Calculated properties

Calculations on Zr₂SiN₄ in #115 with DFT-r2SCAN yield a total spin moment per formula unit of 0.00 μB. Calculations on DyHgPb in #216 with DFT-PBEsol (remark: another spin order may be lower) yield a total spin moment per formula unit of 4.43 μB. With r2SCAN+U, we obtain for Mn₂VF₆ in #136 a total spin moment per formula unit of 0.00 μB. Calculations on Ca₂CuH₆ in #225 with DFT-r2SCAN (remark: the magnetic order is undecided) yield a total spin moment per formula unit of 0.19 μB. With DFT-r2SCAN, we obtain for CuIn₂Ge₂N₅ in #33 a total spin moment per formula unit of 0.00 μB. With DFT-r2SCAN, we obtain for Li₂HgSiTe₄ in #121 a total spin moment per formula unit of 0.00 μB. With r2SCAN+U, we obtain for Fe₁₁O₁₂ in #2 a total spin moment per formula unit of 0.00 μB. With DFT-HSE06, we obtain for CuIn₅Se₄S₄ in #111 a total spin moment per formula unit of 0.00 μB.